{"formula": "Nb6Cu4Ga3", "sg": "P212121", "xc": "r²SCAN", "volume of the unit cell (52 atoms) [Å³]": 779.5}
{"formula": "CdZn3SeTe3", "sg": "Cm", "xc": "MACE-MPA-0+D3(BJ) (machine-learned potential)", "volume of the unit cell [Å³]": 457.4, "number of formula units Z": 2, "volume per atom [Å³]": 28.59}
{"formula": "tetragonal Rh2CuSi2", "sg": "No. 127", "xc": "HSE", "unit cell volume [Å³]": 130.0, "number of formula units Z": 2, "volume per atom [Å³]": 13.00}
{"formula": "rhombohedral Rb4PtAs2", "sg": "No. 166", "xc": "GGA-PBEsol", "unit cell volume (hexagonal axes) [Å³]": 814.4, "number of formula units Z": 3}
{"formula": "Mg4AuCu2Al", "sg": "C2/m", "xc": "HSE", "remark": "doubtful", "volume of the conventional unit cell [Å³]": 273.5, "number of atoms in the cell": 16}
{"formula": "zinc blende ZnS", "xc": "r²SCAN", "unit cell volume [Å³]": 156.6, "number of atoms in the cell": 8, "volume per atom [Å³]": 19.58}
{"formula": "rhombohedral RbTl2SmBr6", "sg": "No. 146", "xc": "r²SCAN+rVV10", "volume of the unit cell (hexagonal axes, 30 atoms) [Å³]": 1156}
{"formula": "trigonal Mg4GeSiO8", "sg": "No. 156", "xc": "GGA-PBE", "unit-cell volume [Å³]": 154.9, "number of atoms in the cell": 14, "volume per atom [Å³]": 11.06}
{"formula": "orthorhombic ordered Sn0.5Ge0.5S", "sg": "No. 31", "xc": "rev-vdW-DF2", "cell volume V [Å³]": 181.8, "number of atoms in the cell": 8}
{"formula": "tetragonal KIrO4", "sg": "No. 88", "xc": "r²SCAN", "cell volume (24 atoms) [Å³]": 407.5}
{"formula": "Ti5Ge3", "sg": "P63/mcm", "xc": "r²SCAN", "cell volume [Å³]": 258.1, "number of atoms in the cell": 16, "volume per atom [Å³]": 16.13}
{"formula": "orthorhombic InB3PBi3", "sg": "No. 25", "xc": "r²SCAN", "cell volume V [Å³]": 170.1, "number of formula units Z": 1}
{"formula": "W2As3", "sg": "C2/m", "xc": "rSCAN", "cell volume [Å³]": 347.2, "number of formula units Z": 4, "volume per atom [Å³]": 17.36}
{"formula": "Sr4CoFeN4", "sg": "Cm", "xc": "r²SCAN", "conventional cell volume (20 atoms) [Å³]": 361.2}
{"formula": "tetragonal Mg3ZnO4", "sg": "No. 123", "xc": "DFT-LDA", "unit cell volume [Å³]": 73.64, "number of formula units Z": 1}
{"formula": "cubic ordered Sn0.375Si0.125Ge0.5", "sg": "No. 215", "xc": "SOGGA11", "unit cell volume (8 atoms) [Å³]": 212.8, "volume per atom [Å³]": 26.60}
{"formula": "Rb2CuCrF6", "sg": "Fm-3m", "xc": "r²SCAN+U", "unit cell volume [Å³]": 570.4, "number of formula units Z": 4, "volume per atom [Å³]": 14.26}
{"formula": "monoclinic Bi2ScS4Cl", "sg": "No. 12", "xc": "vdW-DF3-opt1", "unit cell volume [Å³]": 359.9, "number of atoms in the cell": 16}
{"formula": "Cd3Hg3Se5Te", "sg": "P3m1", "xc": "PBEsol+D3", "volume of the unit cell [Å³]": 346.1, "number of formula units Z": 1}
{"formula": "hexagonal YbGa3", "sg": "No. 194", "xc": "r²SCAN", "conventional cell volume [Å³]": 151.5, "number of formula units Z": 2, "volume per atom [Å³]": 18.94}
{"formula": "tetragonal AgAlTe2 (silver aluminum telluride)", "sg": "No. 115", "xc": "PET-OMAD-S (machine-learned potential)", "volume of the unit cell [Å³]": 120.2, "number of formula units Z": 1}
{"formula": "C12H8Br2O", "sg": "Ccc2", "xc": "r²SCAN+rVV10", "unit-cell volume [Å³]": 1084, "number of formula units Z": 4}
{"formula": "tetragonal NaLa20Ag3S32", "sg": "No. 82", "xc": "r²SCANh", "conventional cell volume [Å³]": 2666, "number of atoms in the cell": 112}
{"formula": "orthorhombic TiVMoCo", "sg": "No. 44", "xc": "vdW-DF2", "unit cell volume (8 atoms) [Å³]": 116.0, "volume per atom [Å³]": 14.51}
{"formula": "tetragonal ZrTiCo2Cu2In2", "sg": "No. 115", "xc": "MACE-MPA-0 (machine-learned potential)", "conventional cell volume [Å³]": 122.7, "number of formula units Z": 1}
{"formula": "hexagonal YGa2", "sg": "No. 191", "xc": "PET-OMAD-S (machine-learned potential)", "volume of the conventional unit cell [Å³]": 60.53, "number of atoms in the cell": 3}
{"formula": "cubic NaNi2", "sg": "No. 227", "xc": "r²SCAN", "remark": "doubtful", "unit cell volume (24 atoms) [Å³]": 336.0}
{"formula": "tetragonal WNi7", "sg": "No. 139", "xc": "vdW-DF-C09", "unit cell volume (Z = 2) [Å³]": 176.5}
{"formula": "AgLi2AsS4", "sg": "I-42m", "xc": "GGA-PBEsol", "conventional cell volume (16 atoms) [Å³]": 324.4, "volume per atom [Å³]": 20.28}
{"formula": "hexagonal TlZr3N2", "sg": "No. 194", "xc": "r²SCAN", "cell volume V [Å³]": 188.8, "number of formula units Z": 2}
{"formula": "orthorhombic BiAsO3", "sg": "No. 33", "xc": "GGA-PBEsol", "unit-cell volume (Z = 4) [Å³]": 333.4}
{"formula": "Tl5CeSe4", "sg": "C2/m", "xc": "r²SCAN+rVV10", "unit cell volume [Å³]": 623.2, "number of formula units Z": 2, "volume per atom [Å³]": 31.16}